Calculated properties

YPuBr5 (P21/m) by r2SCAN+rVV10 → field gradient Vzz (Y) -2.86 ×10²¹ V/m², field gradient's asymmetry (Y) 0.18
Na2CaCoO4 (I-4) by r2SCAN+U shifted to the HSE06 gap → onset of direct absorption at 1 per μm 2.91 eV, calculated onset above band gap 0.04 eV, onset of direct absorption at 10 per μm 3.31 eV, direct absorption at 589 nm 0.00 per μm, efficiency of an ideal solar cell 0.5 μm thick by direct absorption 5.0 %
Na2AlH5 (P4/mmm) by HSE06 → mean electron mass 0.44 m_e
ZnTiN2 (I-42d), hole-type charge carriers by HSE06 + spin-orbit coupling → Seebeck coefficient at 300 K (doping 1e+18 per cm³) 614 μV/K, Seebeck coefficient at 300 K (doping 1e+19 per cm³) 417 μV/K, Seebeck coefficient at 300 K (doping 1e+20 per cm³) 226 μV/K, Seebeck coefficient at 300 K (doping 1e+21 per cm³) 87 μV/K
junction between Al0.4375Ga0.5625As0.8125Sb0.1875 and In0.3125Al0.125Ga0.5625As, coherently strained to (001)-oriented InP by HSE06 + spin-orbit coupling → electron barrier from the first layer into the second -0.488 eV, hole barrier from the first layer into the second 0.045 eV, calculated first layer's gap 1.257 eV, calculated second layer's gap 0.814 eV
AuSb (R-3m), (11-20) surface, 4.1 Å film by HSE06 → work function 4.6 eV
strontium fluoride (110)/CsS(101) heterojunction by r2SCAN+rVV10 with HSE06 band edges → valence offset (film less substrate) -4.35 eV, conduction offset (film less substrate) 2.01 eV
Cd3ZnSe4 (R3m), at 4 GPa by HSE06 → lowest optical phonon at the zone centre (negative if imaginary) 24.66 cm⁻¹
Sr2Rh3ZnSb4 (P-4m2) by r2SCAN → mean Bader charge (Sr) 1.41 e, mean Bader charge (Rh) -0.83 e, mean Bader charge (Zn) 0.21 e, mean Bader charge (Sb) -0.14 e
CdZnSeS (R3m), hole-type charge carriers by HSE06 + spin-orbit coupling → Seebeck coefficient at 300 K (doping 1e+18 per cm³) 434 μV/K, Seebeck coefficient at 300 K (doping 1e+19 per cm³) 244 μV/K, Seebeck coefficient at 300 K (doping 1e+20 per cm³) 104 μV/K, Seebeck coefficient at 300 K (doping 1e+21 per cm³) 42 μV/K
CH6F6N3P (R-3m) by r2SCAN+rVV10 → mean Bader basin volume (C) 4.0 Å³, mean Bader basin volume (H) 2.8 Å³, mean Bader basin volume (P) 2.1 Å³, mean Bader basin volume (N) 15.2 Å³, mean Bader basin volume (F) 13.6 Å³
KLiAl2Si2 (P4/nmm) by r2SCAN → calculated band gap 0.0 eV
Ba2Au3Ga (Pmm2) by r2SCAN → states at the Fermi level 0.55 per eV per atom
N (P63/mmc), P = 0.5 GPa by r2SCAN+D3(BJ) → lowest optical phonon at the zone centre (negative if imaginary) -53.88 cm⁻¹
Co(BrO4)2·6H2O (P-3m1) by r2SCAN+rVV10 → energy of formation -0.6 eV/atom
K2NaVI6 (R-3) by HSE06 → calculated band gap 1.8 eV
Zr3Zn2Ga4 (C2/m) by r2SCAN → wavelength (dip in reflectance) 430 nm, reflectance (dip in reflectance) 45 %
Cd2Si2PSb3 (C2) by PBEsol0+SOC → calculated smallest direct gap 1.631 eV, shear modulus (Hill average) 31.38 GPa, Young's modulus (Hill average) 80.79 GPa, Poisson's ratio (Hill average) 0.287, longitudinal speed of sound in a polycrystal 4.481 km/s, transverse speed of sound in a polycrystal 2.447 km/s
Cd3BeS3Te (R3m) by r2SCAN+rVV10 (remark: doubtful) → hole mass (harmonic mean over directions) 0.488 m_e
zircon-type LuVO4 (I41/amd), Zr substituting for Lu by HSE06 (remark: further charges may be stable) → transition level above valence band (+1/0) 3.68 eV, transition level below conduction band (+1/0) 0.80 eV
Sr3Sc2O6 (I4/mmm), Mg substituting for Sc, growth conditions most conducive to defect formation by r2SCAN with HSE06 band edges → formation energy with Fermi level at valence band top (charge +1) 0.93 eV, formation energy with Fermi level at valence band top (charge -1) 1.66 eV
Fe4RhIr (C2/m) by r2SCAN + spin-orbit coupling → magnetic anisotropy constant 2.76 MJ/m³, magnetic anisotropy energy 0.33 meV per magnetic atom, magnetic anisotropy field 3.3 T, magnetic hardness parameter 0.88, bound on the energy product 889 kJ/m³, spin magnetisation 2.11 T
LaSn (Cmcm) by r2SCAN → highest mode slope 5.0 cm-1/GPa, highest mode Gruneisen parameter 2.10, least Gruneisen parameter of modes from 50 cm-1 1.2, bulk modulus 59 GPa
Fe3B2 (P4/mbm) by PET-OMat-S (machine-learned potential) (remark: without LO-TO splitting) → top optical phonon 671 cm-1
Zr2MnAl (P4/mmm) by r2SCAN → absorption of a small sphere in water (400 to 700 nm) 16 μm²/μm³, absorption of a small sphere in water (700 to 1350 nm) 3.6 μm²/μm³
Ta5W4Au (P4/mmm) by r2SCAN → reflectance (450 nm) 48 %, reflectance (550 nm) 53 %, reflectance (633 nm) 58 %, reflectance (650 nm) 59 %
MnWO4 (P2/c) by HSEsol → energy of formation -2.2 eV/atom; vs measured: formation enthalpy = -1305 kJ/mol (monoclinic, 298 K)
HfAuZn4 (F-43m) by SG4 → density of states within about 0.2 eV of the Fermi level 0.815 states/eV per atom
CrMoF6 (R-3), (01-12) surface, ending in F over 2 F by r2SCAN+U → moment within spheres of topmost atoms (Cr) 2.31 μB, moment within spheres of topmost atoms (Mo) 1.52 μB
GeSi11C12(100) surface (P-4m2) by r2SCAN (remark: may be polar) → surface energy 3.1 J/m2
MgTi2O4 (I41/a), (110) surface, ending in half a plane of Mg over O, from the bulk band edges by r2SCAN+U → surface electron affinity 3.1 eV
Fe3O2F4 (Cmmm) by r2SCAN+U shifted to the HSE06 gap → refractive index at long wavelengths 1.92, electronic permittivity 3.67, refractive index at 589 nm 2.03, birefringence at long wavelengths 0.193, birefringence at 589 nm 0.306, onset of direct absorption at 1 per μm 2.52 eV